Calculated properties

[PBEsol] Gd2NClI2 (P-4m2, #115) (remark: another spin order may be lower): net magnetic moment = 13.97 μB per formula unit
[HSE06] GaZnHgCuTe4 (I-4, #82): net magnetic moment = 0.00 μB per formula unit
[r2SCAN] MoP2 (C2/m): net magnetic moment = 0.00 μB per formula unit
[r2SCAN] Al6Sc4MgO16 (C2/m, #12): net magnetic moment = 0.00 μB per formula unit
[r2SCAN+rVV10] Ta4As3Te2 (R3m): net magnetic moment = 0.00 μB per formula unit
[r2SCAN+U] V2NaO4 (C2/c, #15) (remark: the magnetic order is undecided): net magnetic moment = 3.00 μB per formula unit
[r2SCAN+rVV10] CuSe3Br (Pmna, #53): net magnetic moment = 0.00 μB per formula unit
[r2SCAN] NiCr3B2 (Fmm2, #42): net magnetic moment = 0.00 μB per formula unit
[r2SCAN+rVV10] Ga2Co5Mn (I4/mmm, #139): net magnetic moment = 10.44 μB per formula unit
[PBEsol] Ti5Hf4Ni9 (P31m, #157) (remark: another spin order may be lower): net magnetic moment = 0.86 μB per formula unit
[r2SCAN] anti-NiAs-type RhB: net magnetic moment = 0.00 μB per formula unit
[r2SCAN] CoPd5Se4 (I222) (remark: the magnetic order is undecided): net magnetic moment = 0.00 μB per formula unit
[r2SCAN+rVV10] ZrPS4Cl (P-1): net magnetic moment = 0.00 μB per formula unit
[PBEsol] Y5CoAg4 (P4/mmm) (remark: other calculations of this phase find no net moment): net magnetic moment = 0.64 μB per formula unit
[r2SCAN] CaIrAl2 (Cmcm): net magnetic moment = 0.00 μB per formula unit
[r2SCAN] WMnP2 (P63/mmc): net magnetic moment = 0.00 μB per formula unit